DFT (r2SCAN) gives monoclinic Ba2Mg3Pt2 (C2/m) an imaginary dielectric function ε2 (interband only) at 0.5 eV of 55, an imaginary dielectric function ε2 (interband only) at 0.75 eV of 43, an imaginary dielectric function ε2 (interband only) at 1 eV of 33, an imaginary dielectric function ε2 (interband only) at 1.25 eV of 28, an imaginary dielectric function ε2 (interband only) at 1.5 eV of 20 and an imaginary dielectric function ε2 (interband only) at 2 eV of 12.
DFT (r2SCAN) gives cubic AlCr2Se4 (Fd-3m) an imaginary dielectric function ε2 (interband only) at 3 eV of 3.4 and an imaginary dielectric function ε2 (interband only) at 5 eV of 9.0.
DFT (r2SCAN) gives VMn3Rh4 (Pmmm) an imaginary dielectric function ε2 (interband only) at 0.5 eV of 58, an imaginary dielectric function ε2 (interband only) at 0.75 eV of 44, an imaginary dielectric function ε2 (interband only) at 1 eV of 40, an imaginary dielectric function ε2 (interband only) at 1.25 eV of 45, an imaginary dielectric function ε2 (interband only) at 1.5 eV of 44 and an imaginary dielectric function ε2 (interband only) at 2 eV of 28.
r²SCAN+rVV10 gives Ba2IrCuN (P4/mmm) an imaginary dielectric function ε2 (interband only) at 0.5 eV of 2.9, an imaginary dielectric function ε2 (interband only) at 0.75 eV of 2.1, an imaginary dielectric function ε2 (interband only) at 1 eV of 10, an imaginary dielectric function ε2 (interband only) at 1.25 eV of 14, an imaginary dielectric function ε2 (interband only) at 1.5 eV of 16 and an imaginary dielectric function ε2 (interband only) at 2 eV of 11.
DFT (r2SCAN) predicts that monoclinic NiZrSe2 (P2/m) has an imaginary dielectric function ε2 (interband only) at 0.5 eV of 23, an imaginary dielectric function ε2 (interband only) at 0.75 eV of 25, an imaginary dielectric function ε2 (interband only) at 1 eV of 24, an imaginary dielectric function ε2 (interband only) at 1.25 eV of 23, an imaginary dielectric function ε2 (interband only) at 1.5 eV of 17 and an imaginary dielectric function ε2 (interband only) at 2 eV of 14.
DFT (r2SCAN) predicts that tetragonal Ta3In (P4/mmm) has an imaginary dielectric function ε2 (interband only) at 3 eV of 22 and an imaginary dielectric function ε2 (interband only) at 5 eV of 14.
DFT (r2SCAN) gives CaY4Al5 (P4/mmm) an imaginary dielectric function ε2 (interband only) at 0.5 eV of 24, an imaginary dielectric function ε2 (interband only) at 0.75 eV of 13, an imaginary dielectric function ε2 (interband only) at 1 eV of 19, an imaginary dielectric function ε2 (interband only) at 1.25 eV of 21, an imaginary dielectric function ε2 (interband only) at 1.5 eV of 36 and an imaginary dielectric function ε2 (interband only) at 2 eV of 29.
DFT (r2SCAN) predicts that tetragonal Ti4AlGe6Si (I-4m2) has an imaginary dielectric function ε2 (interband only) at 3 eV of 21 and an imaginary dielectric function ε2 (interband only) at 5 eV of 16.
DFT (r2SCAN) predicts that Sc2PtAs (Amm2) has an imaginary dielectric function ε2 (interband only) at 3 eV of 14 and an imaginary dielectric function ε2 (interband only) at 5 eV of 9.5.
DFT (r2SCAN) predicts that ZrNb2W (P4/mmm) has an imaginary dielectric function ε2 (interband only) at 0.5 eV of 95, an imaginary dielectric function ε2 (interband only) at 0.75 eV of 41, an imaginary dielectric function ε2 (interband only) at 1 eV of 27, an imaginary dielectric function ε2 (interband only) at 1.25 eV of 26, an imaginary dielectric function ε2 (interband only) at 1.5 eV of 31 and an imaginary dielectric function ε2 (interband only) at 2 eV of 24.
DFT (r2SCAN) predicts that tetragonal Zr7Zn (P4/mmm) has an imaginary dielectric function ε2 (interband only) at 0.5 eV of 107, an imaginary dielectric function ε2 (interband only) at 0.75 eV of 67, an imaginary dielectric function ε2 (interband only) at 1 eV of 53, an imaginary dielectric function ε2 (interband only) at 1.25 eV of 45, an imaginary dielectric function ε2 (interband only) at 1.5 eV of 36 and an imaginary dielectric function ε2 (interband only) at 2 eV of 22.
DFT (r2SCAN) gives monoclinic La8CuGa2 (C2/m) an imaginary dielectric function ε2 (interband only) at 3 eV of 10 and an imaginary dielectric function ε2 (interband only) at 5 eV of 4.9.
DFT (r2SCAN) predicts that orthorhombic TiFeNiPt (Pmmm) has an imaginary dielectric function ε2 (interband only) at 3 eV of 23 and an imaginary dielectric function ε2 (interband only) at 5 eV of 6.7.
DFT (r2SCAN) gives tetragonal La2ScSnO (P4/mmm) an imaginary dielectric function ε2 (interband only) at 3 eV of 12 and an imaginary dielectric function ε2 (interband only) at 5 eV of 5.6.
DFT (r2SCAN) gives Hf3TiCu2 (P4mm) an imaginary dielectric function ε2 (interband only) at 0.5 eV of 62, an imaginary dielectric function ε2 (interband only) at 0.75 eV of 46, an imaginary dielectric function ε2 (interband only) at 1 eV of 39, an imaginary dielectric function ε2 (interband only) at 1.25 eV of 33, an imaginary dielectric function ε2 (interband only) at 1.5 eV of 26 and an imaginary dielectric function ε2 (interband only) at 2 eV of 23.
r²SCAN+rVV10 predicts that orthorhombic Sn3Se3S (Cmcm) has an imaginary dielectric function ε2 (interband only) at 3 eV of 15 and an imaginary dielectric function ε2 (interband only) at 5 eV of 7.6.
DFT (r2SCAN) predicts that Sr2CuZn3Ge4 (P-4m2) has an imaginary dielectric function ε2 (interband only) at 3 eV of 18 and an imaginary dielectric function ε2 (interband only) at 5 eV of 7.4.
DFT (r2SCAN) predicts that hexagonal Nb2Si (P-62m) has an imaginary dielectric function ε2 (interband only) at 3 eV of 17 and an imaginary dielectric function ε2 (interband only) at 5 eV of 12.
DFT (r2SCAN) predicts that tetragonal Ir3ZnAl2 (P4/mmm) has an imaginary dielectric function ε2 (interband only) at 0.5 eV of 36, an imaginary dielectric function ε2 (interband only) at 0.75 eV of 20, an imaginary dielectric function ε2 (interband only) at 1 eV of 9.4, an imaginary dielectric function ε2 (interband only) at 1.25 eV of 8.2, an imaginary dielectric function ε2 (interband only) at 1.5 eV of 10 and an imaginary dielectric function ε2 (interband only) at 2 eV of 13.
DFT (r2SCAN) predicts that Ti2RhAu (P4/mmm) has an imaginary dielectric function ε2 (interband only) at 3 eV of 16 and an imaginary dielectric function ε2 (interband only) at 5 eV of 12.
DFT (r2SCAN) gives orthorhombic PtZn5 (Cmmm) an imaginary dielectric function ε2 (interband only) at 0.5 eV of 75, an imaginary dielectric function ε2 (interband only) at 0.75 eV of 47, an imaginary dielectric function ε2 (interband only) at 1 eV of 29, an imaginary dielectric function ε2 (interband only) at 1.25 eV of 24, an imaginary dielectric function ε2 (interband only) at 1.5 eV of 21 and an imaginary dielectric function ε2 (interband only) at 2 eV of 23.
DFT (r2SCAN) gives cubic ZrFeZn4 (F-43m) an imaginary dielectric function ε2 (interband only) at 3 eV of 16 and an imaginary dielectric function ε2 (interband only) at 5 eV of 9.8.
DFT (r2SCAN) predicts that orthorhombic Y3Pt5 (Cmmm) has an imaginary dielectric function ε2 (interband only) at 0.5 eV of 55, an imaginary dielectric function ε2 (interband only) at 0.75 eV of 46, an imaginary dielectric function ε2 (interband only) at 1 eV of 38, an imaginary dielectric function ε2 (interband only) at 1.25 eV of 31, an imaginary dielectric function ε2 (interband only) at 1.5 eV of 28 and an imaginary dielectric function ε2 (interband only) at 2 eV of 18.
DFT (r2SCAN) predicts that hexagonal Y10RuAl3 (P63/mmc) has an imaginary dielectric function ε2 (interband only) at 0.5 eV of 63, an imaginary dielectric function ε2 (interband only) at 0.75 eV of 45, an imaginary dielectric function ε2 (interband only) at 1 eV of 37, an imaginary dielectric function ε2 (interband only) at 1.25 eV of 26, an imaginary dielectric function ε2 (interband only) at 1.5 eV of 24 and an imaginary dielectric function ε2 (interband only) at 2 eV of 20.